Simulation summary

Task: estimate the r2SCAN+rVV10 result for a cubic SiC2N4(100)/cubic chromium nitride (100) junction.
Answer: shortest interatomic distance across the interface 1.74 Å

Q: What does mBEEF give for Ba2GaVO6 [#225] (on the lattice of Ba2GaTaO6)?
A: The computed band gap E_g is 1.71 eV.

Task: estimate the r2SCAN result for Ag2SnF6 [#14].
Answer: V_zz(Ag) 3.33 ×10²¹ V/m², EFG asymmetry parameter η at the Ag site 0.30, V_zz(Sn) 2.52 ×10²¹ V/m² and EFG asymmetry parameter η at the Sn site 0.24

Task: estimate the r2SCAN result for MnRu3Al2 [Cmmm].
Answer: V_zz(Mn) 0.12 ×10²¹ V/m², EFG asymmetry parameter η at the Mn site 0.63, unsigned quadrupole coupling constant (QCC) of Mn 0.955 MHz, highest Mn NQR frequency 0.268 MHz, V_zz(Al) 0.17 ×10²¹ V/m² and EFG asymmetry parameter η at the Al site 0.65

Task: estimate the r2SCAN shifted to the HSE06 gap result for CuScSn2S5 [#36].
Answer: zero-frequency electronic refractive index 3.06, electronic contribution to the dielectric constant 9.35, real refractive index (589 nm) 3.29, long-wavelength birefringence 0.027, birefringence (λ = 589 nm) 0.288 and direct absorption onset at α = 1 μm⁻¹ 1.35 eV

Q: What does r2SCAN+rVV10 with HSE06 band edges give for the copper(100)/1L-PtS2 junction (remark: this method failed a lab check: a barrier's change between two contacts, against spectra)?
A: The electron barrier height is 1.018 eV and the hole barrier height is 1.633 eV.

Q: What does Stillinger-Weber (force field) give for HgZn3SeTe3 [#156]?
A: The minimum optical phonon frequency ω_min at the Γ point (imaginary modes negative) is 34.55 1/cm.

Task: estimate the HSE06 result for the (001) surface of CaReO4Cl·2H2O [#63] (terminated by O over CaReO2Cl, from the bulk band edges).
Answer: surface ionisation energy 8.06 eV

Task: estimate the r2SCAN result for Zr3C [#166].
Answer: ε_2 at 3 eV excluding the intraband (Drude) term 15 and ε_2 at 5 eV excluding the intraband (Drude) term 9.5

Task: estimate the r2SCAN result for Sc2Pt2Ga [#71].
Answer: Sc 3d electron count per atom (filled states) 1.7, centre of gravity of the occupied Sc 3d states with respect to the Fermi energy -2.59 eV, Pt 5d electron count per atom (filled states) 8.9, centre of gravity of the occupied Pt 5d states with respect to the Fermi energy -4.12 eV, Ga 4s electron count per atom (filled states) 1.3 and centre of gravity of the occupied Ga 4s states with respect to the Fermi energy -7.17 eV

Q: What does r2SCAN with HSE06 band edges give for a S-on-F antisite in BaAuSF [#67] (remark: further charges may be stable)?
A: The no. of unpaired e⁻ (charge 0) is 1 and the no. of unpaired e⁻ (charge -1) is 0.00.

Task: estimate the r2SCAN result for Zr2Zn2Sn [Cmmm].
Answer: small-sphere absorption in water over the 400–700 nm range 13 μm²/μm³ and small-sphere absorption in water over the 700–1350 nm range 4.3 μm²/μm³

Q: What does r2SCAN+rVV10 give for P4/mmm FePt(101) on R-3c IrF3(11-20) (remark: this method failed a lab check: work of separation)?
A: The interface separation energy is 2.60 J m-2.

Task: estimate the PET-MAD-S 1.6+D3(BJ) (machine-learned potential) result for CaThI6 [#12].
Answer: formation enthalpy -1.84 eV/atom

Q: What does r2SCAN give for Sc4TaFe19P12 [#6]?
A: The formation enthalpy is -0.64 eV/atom.

Task: estimate the r2SCAN+rVV10 result for Ba3EuI8 [#139].
Answer: mean net atomic charge of Ba from Bader analysis 1.53 e, mean net atomic charge of Eu from Bader analysis 1.53 e and mean net atomic charge of I from Bader analysis -0.76 e